DFT results

| compound | system | functional | remark | result |
|---|---|---|---|---|
| Rh(111) [Fm$\bar{3}$m]/SrZn$_{2}$As$_{2}$(0001) [P$\bar{3}$m1] interface | - | r²SCAN+rVV10 with HSE06 band edges | this method failed a lab check: a barrier's change between two metals on one substrate | electron barrier 0.42 eV; hole barrier 0.67 eV |
| film of In(101) on ThO$_{2}$(111) | - | r²SCAN+rVV10 with HSE06 band edges | - | electron barrier 2.14 eV |
| FeAl$_{6}$(001) [Cmcm]/AgCu$_{2}$PS$_{4}$(010) [Pmn2$_{1}$] interface | - | r²SCAN+rVV10 with HSE06 band edges | this method failed a lab check: a barrier's change between two metals on one substrate | electron barrier 1.90 eV; hole barrier 0.595 eV |
| MgB$_{2}$(10$\bar{1}$1) [P6/mmm]/LiZnN(110) [F$\bar{4}$3m] interface | - | r²SCAN+rVV10 with HSE06 band edges | this method failed a lab check: a barrier's change between two metals on one substrate | electron barrier 0.12 eV; hole barrier 1.78 eV |
| α-FeSi2 on GaN(10-10) | - | r²SCAN with HSE06 band edges | this method failed its lab check | electron barrier 0.57 eV; hole barrier 2.58 eV |
| monolayer MoSe2 on Nb(110) | - | r²SCAN+rVV10 with HSE06 band edges | this method failed a lab check: a barrier's change between two contacts, against spectra | electron barrier 0.760 eV; hole barrier 1.04 eV |
| amorphous AlErO3 on monolayer MoTe2 | - | r²SCAN with hybrid band edges | a learned potential made the glass; this method failed its lab check; 4f levels left out | electron barrier 2.323 eV; hole barrier 2.687 eV |
| Cr(100) contact to monolayer WSe$_{2}$ | - | r²SCAN+rVV10 with HSE06 band edges | this method failed a lab check: a barrier's change between two contacts, against spectra | electron barrier 0.662 eV; hole barrier 1.087 eV |
| F-43m NiMnSb(100) on Amm2 BaTiO3(100) | - | r²SCAN+rVV10 with HSE06 band edges | this method failed a lab check: a barrier's change between two metals on one substrate | electron barrier 0.79 eV; hole barrier 2.72 eV |
| NiTe$_{2}$(0001) [P$\bar{3}$m1]/SiC(110) [F$\bar{4}$3m] interface | - | r²SCAN+rVV10 with HSE06 band edges | this method failed a lab check: a barrier's change between two metals on one substrate | electron barrier 0.620 eV; hole barrier 1.60 eV |
| film of Sr(111) on diamond-type C(110) | - | r²SCAN+rVV10 with HSE06 band edges | - | electron barrier 3.97 eV |
| AuCu contact on Cd$_{2}$SeTe(110) | - | r²SCAN with HSE06 band edges | this method failed its lab check | electron barrier -0.01 eV; hole barrier 1.11 eV |
| CoAl on InGaAs2(001) | - | r²SCAN with HSE06 band edges | this method failed a lab check: a barrier's change between two contacts on one III–V crystal; this method failed a lab check: a barrier's change between two nitrides or other such compounds on Si or Ge | electron barrier -0.0736 eV; hole barrier 0.593 eV |
| Pnma PtGe(101) on P-3m1 Ge2Sb2Te5(0001) | - | r²SCAN+rVV10 with HSE06 band edges | this method failed a lab check: a barrier's change between two metals on one substrate | electron barrier 0.07 eV; hole barrier 0.26 eV |
| TaNi$_{3}$(001) [Pmmn]/MgCN$_{2}$(01$\bar{1}$2) [R$\bar{3}$m] interface | - | r²SCAN+rVV10 with HSE06 band edges | this method failed a lab check: a barrier's change between two metals on one substrate | electron barrier 2.66 eV; hole barrier 2.37 eV |
| a-Be$_{0.7}$Ta$_{0.3}$O$_{1.45}$/4H-SiC heterojunction | - | r²SCAN with hybrid band edges | a learned potential made the glass; this method failed a lab check: barrier for electrons | electron barrier 0.692 eV |
| P6/mmm TaB2(0001) on P-6m2 InSe(0001) | - | r²SCAN+rVV10 with HSE06 band edges | this method failed a lab check: a barrier's change between two metals on one substrate | electron barrier 0.500 eV; hole barrier 0.601 eV |
| In in place of Si at the interface of TiSi(010) on Si(110) | 1.59×10¹⁴ per cm² | HSE06 hybrid DFT | an idealized interface; the same calculation in r2SCAN failed its lab check | electron barrier 0.47 eV; hole barrier 0.68 eV |
| Pm-3m CuAu3(110) on I-42d AgAlS2(101) | - | r²SCAN+rVV10 with HSE06 band edges | this method failed a lab check: a barrier's change between two metals on one substrate | electron barrier 1.61 eV; hole barrier 1.58 eV |
| a-Nd$_{0.6}$Sc$_{0.4}$O$_{1.29}$N$_{0.14}$/monolayer WSe$_{2}$ heterojunction | - | r²SCAN with hybrid band edges | a learned potential made the glass; this method failed its lab check; 4f levels left out | electron barrier 2.595 eV; hole barrier -0.166 eV |
| HfB$_{2}$ contact on Ge(110) | - | r²SCAN with HSE06 band edges | this method failed its lab check | electron barrier 0.39 eV; hole barrier 0.26 eV |
| Mn$_{3}$Ga(001) [I4/mmm]/MoS$_{2}$(0001) [P6$_{3}$/mmc] interface | - | r²SCAN+rVV10 with HSE06 band edges | this method failed a lab check: a barrier's change between two metals on one substrate | electron barrier 0.649 eV; hole barrier 0.797 eV |
| Bi(0001) [R$\bar{3}$m]/BaMgF$_{4}$(010) [Cmc2$_{1}$] interface | - | r²SCAN+rVV10 with HSE06 band edges | this method failed a lab check: a barrier's change between two metals on one substrate | electron barrier 3.68 eV; hole barrier 5.79 eV |
| PtCoO$_{2}$(01$\bar{1}$2) [R$\bar{3}$m]/InS(101) [Pnnm] interface | - | r²SCAN+rVV10 with HSE06 band edges | this method failed a lab check: a barrier's change between two metals on one substrate | electron barrier 0.799 eV; hole barrier 1.09 eV |
| PtTe(0001) [R$\bar{3}$m]/AlNbO$_{4}$(001) [C2/m] interface | - | r²SCAN+rVV10 with HSE06 band edges | this method failed a lab check: a barrier's change between two metals on one substrate | electron barrier 1.67 eV; hole barrier 3.45 eV |
| α-FeSi$_{2}$ contact on ZnS(110) | - | r²SCAN with HSE06 band edges | this method failed a lab check: a barrier's change between two contacts on one III–V crystal; this method failed a lab check: a barrier's change between two nitrides or other such compounds on Si or Ge | electron barrier 1.58 eV; hole barrier 1.78 eV |
| MoSi$_{2}$ contact on GaN(10$\bar{1}$0) | - | r²SCAN with HSE06 band edges | this method failed its lab check | electron barrier 0.68 eV; hole barrier 2.47 eV |
| film of Tl(0001) on InTaO$_{4}$(010) | - | r²SCAN+rVV10 with HSE06 band edges | - | electron barrier 1.94 eV |
| ScB12 on AlN(0001) | - | r²SCAN with HSE06 band edges | this method failed its lab check | electron barrier 2.19 eV; hole barrier 3.41 eV |
| NbP(101) [I4$_{1}$md]/CaCO$_{3}$(21$\bar{3}$4) [R$\bar{3}$c] interface | - | r²SCAN+rVV10 with HSE06 band edges | this method failed a lab check: a barrier's change between two metals on one substrate | electron barrier 3.02 eV; hole barrier 4.11 eV |
| Cr3Ga on 6H-SiC(000-1) | - | r²SCAN with HSE06 band edges | this method failed its lab check | electron barrier 1.17 eV; hole barrier 1.74 eV |
| ScSi contact on Ge(001) | - | r²SCAN with HSE06 band edges | - | electron barrier 0.379 eV; hole barrier 0.273 eV |